Calculated properties

crystal  space group  theory  result
PdOsP2Se2  P21  PBEsol  unit cell volume 199.9 Å³; number of atoms in the cell 12; volume per atom 16.66 Å³
SnSi2  Imma, no. 74  PET-OMAD-S (machine-learned potential)  unit cell volume (12 atoms) 288.5 Å³; volume per atom 24.04 Å³
NiIr5  P4/mmm, no. 123  PBEsol  unit cell volume (Z = 1) 80.81 Å³; volume per atom 13.47 Å³
Ca2PdAuAl2Ge2  Pm  PBEsol  unit cell volume 167.1 Å³; number of atoms in the cell 8